First-principles data

| compound | space group | method | remark | ΔH$_{mix}$ relative to In$_2$PbI$_6$ (R3) and In$_2$PbCl$_6$ (R3) [meV atom⁻¹] |
|---|---|---|---|---|
| Cl1 I5 In2 Pb1 | P1, triclinic | DFT-LDA | doubtful: it includes the strain energy of another functional's geometry | 13.23 |